half-Heusler NbCoSb in F-43m, No. 216 by r2SCAN → total magnetic moment per formula unit 1.0 μB
cubic Ba<sub>2</sub>AsCl in Fd-3m, No. 227 by r2SCAN+rVV10 → total magnetization per formula unit 0.00 μB
tetragonal Bi₇Ga₁₆ReS₃₂ in I4 by r2SCAN (remark: the magnetic order is undecided) → net moment per formula unit 2.00 μB
tetragonal ZrVCu<sub>2</sub>Pb<sub>4</sub> in P4mm, No. 99 by PBEsol (remark: another spin order may be lower) → net moment 2.36 μB/formula unit
triclinic (H<sub>3</sub>O)<sub>4</sub>AgHfF<sub>12</sub> in P-1, No. 2 by r2SCAN+rVV10 (remark: the magnetic order is undecided) → magnetic moment per formula unit 1.00 μB
orthorhombic BaIn<sub>2</sub> in Imma, No. 74 by r2SCAN → magnetic moment per formula unit 0.00 μB
alpha-Sr3(PO4)2 in R-3m by r2SCAN+rVV10 → total magnetization per formula unit 0.00 μB
GaSn3As5 in P1 by r2SCAN+rVV10 → net moment per formula unit 0.00 μB
monoclinic FeO<sub>2</sub> in P2/c, No. 13 by r2SCAN → magnetic moment per formula unit 0.00 μB
rhombohedral AgFeCo<sub>4</sub>O<sub>8</sub> in R3m, No. 160 by r2SCAN (remark: another spin order may be lower) → total spin moment per formula unit 0.99 μB
trigonal TlYNbO<sub>2</sub> in P-3m1, No. 164 by r2SCAN (remark: the magnetic order is undecided) → total spin moment 0.52 μB per formula unit
tetragonal K<sub>2</sub>LiYH<sub>5</sub> in P4/nmm, No. 129 by PBE → net moment per formula unit 0.00 μB
tetragonal SrLa<sub>2</sub>B<sub>15</sub>H<sub>2</sub> in I4/mmm, No. 139 by r2SCAN → total magnetization per formula unit 0.00 μB
cubic AcSb in Fm-3m, No. 225 by r2SCAN → net moment per formula unit 0.00 μB
monoclinic Ca<sub>3</sub>SiBr<sub>2</sub> in C2/m, No. 12 by r2SCAN+rVV10 → total spin moment 0.00 μB/formula unit
Sc12Cu5In in Immm by r2SCAN → total spin moment 0.00 μB/formula unit
orthorhombic Zr<sub>3</sub>O<sub>4</sub>F<sub>4</sub> in Cmmm, No. 65 by r2SCAN → net magnetic moment 0.00 μB per formula unit
WS4 in Cm by r2SCAN+rVV10 → magnetic moment 0.00 μB per formula unit
CrVO4-type InPO<sub>4</sub> by PBEsol → magnetic moment 0.00 μB per formula unit
MgHgSe2 in Pmn21 by r2SCAN+rVV10 → net moment 0.00 μB/formula unit
tetragonal FePd<sub>3</sub>Ni<sub>4</sub> in I4/mmm, No. 139 by HSE06 (remark: another spin order may be lower) → net magnetisation 7.59 μB per formula unit
tetragonal Cs₂BiInI₆ in I4/m by r2SCAN → net moment per formula unit 0.00 μB
monoclinic Ac<sub>2</sub>Fe<sub>2</sub>Ge<sub>2</sub>C in C2/m, No. 12 by r2SCAN → total magnetization per formula unit 0.00 μB
tetragonal FeCoNi<sub>6</sub> in P4/mmm, No. 123 by PW91 → total magnetization per formula unit 8.33 μB